r2SCAN+U+rVV10 predicts that FeAmI6 (space group C2/m, No. 12) has a hull distance of 86 meV/atom, a DOS at the Fermi level of 0.51 per eV per atom, a Sommerfeld constant without mass enhancement of 9.52 mJ/(mol K²), a calculated density of 5.66 g/cc and a DFT+SOC formation energy of -0.777 eV atom⁻¹. r2SCAN meta-GGA gives LaRuAsF (space group P4/nmm, No. 129) a hull distance of 37 meV/atom, a cohesive energy Ec of 5.63 eV atom⁻¹, a DOS at the Fermi level of 0.61 per eV per atom, a Sommerfeld constant without mass enhancement of 5.72 mJ/(mol K²) and a calculated density of 7.73 g/cc. r2SCAN meta-GGA gives ScMgPt2 (space group Fm-3m, No. 225) a hull distance of 13 meV/atom, a cohesive energy Ec of 5.40 eV atom⁻¹, a DOS at the Fermi level of 0.48 per eV per atom, a Sommerfeld constant without mass enhancement of 4.52 mJ/(mol K²), a calculated density of 11.45 g/cc and a DFT+SOC formation energy of -1.093 eV atom⁻¹. r2SCAN meta-GGA gives CaYPd5As2 (space group P4/mmm, No. 123) a hull distance of 106 meV/atom, a cohesive energy Ec of 4.39 eV atom⁻¹, a DOS at the Fermi level of 0.21 per eV per atom, a Sommerfeld constant without mass enhancement of 4.41 mJ/(mol K²) and a calculated density of 8.37 g/cc. r2SCAN meta-GGA predicts that YZr2Al6 (space group P6/mmm, No. 191) has a hull distance of 103 meV/atom, a cohesive energy Ec of 4.61 eV atom⁻¹, a DOS at the Fermi level of 0.31 per eV per atom, a Sommerfeld constant without mass enhancement of 6.66 mJ/(mol K²) and a calculated density of 4.25 g/cc. r2SCAN meta-GGA gives NiGe2 (space group C2/m, No. 12) a hull distance of 150 meV/atom, a cohesive energy Ec of 4.16 eV atom⁻¹, a DOS at the Fermi level of 0.30 per eV per atom, a Sommerfeld constant without mass enhancement of 2.13 mJ/(mol K²) and a calculated density of 7.52 g/cc. r2SCAN meta-GGA gives HfZn4 (space group Imma) a hull distance of 34 meV/atom, a cohesive energy Ec of 2.63 eV atom⁻¹, a DOS at the Fermi level of 0.41 per eV per atom, a Sommerfeld constant without mass enhancement of 4.90 mJ/(mol K²), a calculated density of 9.37 g/cc and a DFT+SOC formation energy of -0.179 eV atom⁻¹. r2SCAN meta-GGA predicts that Ca2Cu5Zn5 (space group Pmmm, No. 47) has a hull distance of 0.0 meV/atom, a cohesive energy Ec of 2.80 eV atom⁻¹, a DOS at the Fermi level of 0.40 per eV per atom, a Sommerfeld constant without mass enhancement of 11.4 mJ/(mol K²) and a calculated density of 6.33 g/cc. r2SCAN meta-GGA gives Pd4PtCu4 (space group I4/mmm, No. 139) a hull distance of 32 meV/atom, a cohesive energy Ec of 4.28 eV atom⁻¹, a DOS at the Fermi level of 0.55 per eV per atom, a Sommerfeld constant without mass enhancement of 11.70 mJ/(mol K²), a calculated density of 11.89 g/cc and a DFT+SOC formation energy of -0.091 eV atom⁻¹. r2SCAN meta-GGA predicts that HfVB2 (space group Amm2) has a hull distance of 94 meV/atom, a cohesive energy Ec of 6.63 eV atom⁻¹, a DOS at the Fermi level of 0.36 per eV per atom, a Sommerfeld constant without mass enhancement of 3.40 mJ/(mol K²), a calculated density of 9.48 g/cc and a DFT+SOC formation energy of -0.775 eV atom⁻¹. r2SCAN meta-GGA predicts that CrFe3As4 (space group Pm) has a hull distance of 49 meV/atom, a cohesive energy Ec of 3.75 eV atom⁻¹, a DOS at the Fermi level of 0.52 per eV per atom, a Sommerfeld constant without mass enhancement of 9.76 mJ/(mol K²) and a calculated density of 7.25 g/cc. r2SCAN meta-GGA predicts that Ni5Cu2Al (space group I4/mmm) has a hull distance of 33 meV/atom, a cohesive energy Ec of 4.51 eV atom⁻¹, a DOS at the Fermi level of 0.56 per eV per atom, a Sommerfeld constant without mass enhancement of 10.48 mJ/(mol K²) and a calculated density of 8.49 g/cc.